Simulation summary

W2Si (tungsten silicide) (P-31m), +2% biaxial strain in the (0001) plane, other dimensions held / PBEsol / 589 nm reflectivity: 52.65 % / optical constant n at 589 nm: 4.606 / extinction coefficient k at 589 nm: 2.736 / optical constant n at 193 nm: 1.287 / extinction coefficient k at 193 nm: 2.496
Sb2Se3 (Fdd2) / HSE06+SOC / intrinsic electrical conductivity in the c direction divided by the relaxation time at 300 K: 0.00016 ×10¹⁸ per Ω m s / intrinsic electrical conductivity in the c direction divided by the relaxation time at 600 K: 0.022 ×10¹⁸ per Ω m s / intrinsic electrical conductivity in the c direction divided by the relaxation time at 900 K: 0.16 ×10¹⁸ per Ω m s
Al2AsP (P-4m2), As on Al's site / r2SCAN with HSE06 band edges / number of unpaired electrons in the +2 charge state: 0.00 / number of unpaired electrons in the +1 charge state: 1 / number of unpaired electrons in the 0 charge state: 0.00
Sm3(BO3)S3 (P-1) / r²SCAN / average electron effective mass: 0.62 m0
Ta-W-Mo compound TaW6Mo5 (Immm) / r²SCAN / ωp: 6.06 eV / root mean square (RMS) electron velocity on the Fermi surface: 7.40 ×10⁵ m/s / figure of merit ρ0λ: 10.7 ×10⁻¹⁶ Ω m² / plasma frequency along the direction where it is lowest: 5.77 eV / ωp,max: 6.31 eV / product of bulk resistivity and mean free path (ρ0λ) along the optimal axis: 10.2 ×10⁻¹⁶ Ω m²
LaAgGeTe3 (P2_1/m) / r2SCAN+rVV10 shifted to the HSE06 gap / calculated E_onset − Eg: 0.33 eV / optical absorption edge at 10 μm⁻¹ (direct transitions only): 2.04 eV / α at 589 nm (direct transitions only): 13 per μm / ideal PCE at 0.5 μm absorber thickness (direct transitions only): 22.3 %
ZrO2 (P42/nmc), V on Zr's site / HSE06 / zero-phonon line (ZPL) for electron capture at q = 0: 3.00 eV / relaxation energy for electron capture in charge state 0: 1.41 eV / average phonon energy ⟨ħω⟩ for electron trapping at a defect of charge 0: 71 meV / Huang–Rhys factor S (lower bound, electron capture, q = 0): 19.8 / classical barrier for electron capture by multiphonon emission at a center of charge 0: 0.45 eV / peak photon energy emitted if electron capture by the 0 charge state is radiative: 1.60 eV
Nb-Fe-Ni-Ru compound NbFeNiRu (Pmmm) / r²SCAN / orbital-resolved DOS at EF for Nb 4d (eV⁻¹ per Nb atom): 0.34 / orbital-resolved DOS at EF for Fe 3d (eV⁻¹ per Fe atom): 0.67 / orbital-resolved DOS at EF for Ni 3d (eV⁻¹ per Ni atom): 0.34 / orbital-resolved DOS at EF for Ru 4d (eV⁻¹ per Ru atom): 0.41
monoclinic Ga2O3, Mg_Ga-Zn_Ga pair / r²SCAN (remark: the host may rearrange around Mg_Ga–Zn_Ga(+1)) / (+/0) thermodynamic transition level above the valence band edge: -0.09 eV
Ca2HfTiO6 (calcium hafnium titanium oxide) (P2_1/c), electron transport / r2SCAN+SOC / 300 K Seebeck coefficient when doped to 1e+18 carriers per cubic centimeter: -607 μV/K / 300 K Seebeck coefficient when doped to 1e+19 carriers per cubic centimeter: -413 μV/K / 300 K Seebeck coefficient when doped to 1e+20 carriers per cubic centimeter: -248 μV/K / 300 K Seebeck coefficient when doped to 1e+21 carriers per cubic centimeter: -118 μV/K
K2FeS2F (P-3m1) / r²SCAN / mean Bader atomic volume of potassium: 19.6 Å³ / mean Bader atomic volume of iron: 10.4 Å³ / mean Bader atomic volume of sulfur: 27.0 Å³ / mean Bader atomic volume of fluorine: 17.7 Å³
Hf-Ag compound Hf3Ag4 (I4/mmm) / r²SCAN / occupation n_5d per Hf atom: 3.1 / mean energy of the filled hafnium 5d states measured from the Fermi level: -1.96 eV / occupation n_4d per Ag atom: 9.7 / mean energy of the filled silver 4d states measured from the Fermi level: -5.52 eV